DFT results

## Y5IrPd4 (space group P4/mmm)
DFT (r2SCAN) results
elastic shear modulus: 33.9 GPa
elastic modulus: 91.7 GPa
Poisson's ratio ν: 0.35
density: 8.35 g/cm3
incompressibility K: 103 GPa
Ranganathan–Ostoja-Starzewski anisotropy index: 0.07

## Mg4MnN4 (space group P-1, #2)
DFT (r2SCAN) results
cell volume per atom: 11 Å3/atom